MnZn (No. 221) | rSCAN (remark: doubtful) | unit cell volume (2 atoms): 28.56 Å³
LiCu₂VS₃Se (No. 8) | HSE | volume of the unit cell (Z = 2): 362.8 Å³ | volume per atom: 22.67 Å³
AlGaAsSb (No. 6) | PET-OMat-S (machine-learned potential) | conventional cell volume: 215.0 Å³ | number of formula units Z: 2 | volume per atom: 26.87 Å³
L12-ordered CuAu₃ | GGA-PBEsol | unit cell volume: 62.62 Å³ | number of formula units Z: 1
NiPb4 (P3121) | SevenNet-l3i5 (machine-learned potential) | unit cell volume: 406.6 Å³ | number of formula units Z: 3
Ti₂MnCo₃ (No. 166) | r²SCAN | unit cell volume (hexagonal axes): 232.2 Å³ | number of formula units Z: 3
BaLaNiRuO₆ (No. 82) | r²SCAN+rVV10 | cell volume (Z = 2): 247.2 Å³
Co₂OsPd₂ (No. 194) | r²SCAN | cell volume (10 atoms): 132.6 Å³ | volume per atom: 13.26 Å³
ScMgAlO₄ (No. 74) | rigid-ion Morse (force field) | cell volume: 301.7 Å³ | number of atoms in the cell: 28
Mg₄Bi₂N (No. 139) | r²SCAN | unit cell volume: 283.4 Å³ | number of formula units Z: 2
BiGaO₃ (No. 26) | HSE | unit-cell volume: 129.2 Å³ | number of atoms in the cell: 10
Fe₃Pt₅CoNi (No. 6) | GGA-PBEsol | conventional cell volume (10 atoms): 132.2 Å³
Mg2GeS4 (Fd-3m) | SevenNet-0+D3(BJ) (machine-learned potential) | cell volume V: 1080 Å³ | number of formula units Z: 8
RbCuZrSe₃ (No. 63) | r²SCAN+D3 | unit cell volume (24 atoms): 595.2 Å³
Ti₂VC₃ (No. 139) | r²SCAN | conventional cell volume (Z = 2): 116.3 Å³ | volume per atom: 9.693 Å³
Sc₃CoSn₃Ge₂ (No. 189) | r²SCAN | cell volume V (9 atoms): 176.9 Å³ | volume per atom: 19.66 Å³
Al₂PbSnO₆ (No. 123) | GGA-PBEsol | unit cell volume: 136.3 Å³ | number of atoms in the cell: 10
Ag₂Pb₂Ni₃O₆ (No. 162) | PBE+U | volume of the unit cell: 201.5 Å³ | number of formula units Z: 1
Ta₃TiRh₄ (No. 139) | GGA-PBEsol | volume of the conventional unit cell (Z = 2): 242.7 Å³
ZrSn₃S₈ (No. 166) | PET-OMat-S (machine-learned potential) | unit cell volume (hexagonal axes, 36 atoms): 876.5 Å³
farringtonite Mg3(PO4)2 (P21/c) | GGA-PBE | unit-cell volume (26 atoms): 329.9 Å³
antifluorite Na₂Se | GGA-PBEsol | unit cell volume (Z = 4): 309.9 Å³
Mo₂TcB₂ (No. 65) | r²SCAN | volume of the unit cell: 111.2 Å³ | number of atoms in the cell: 10
MgScGa₂ (No. 123) | AM05 | unit cell volume (Z = 1): 71.24 Å³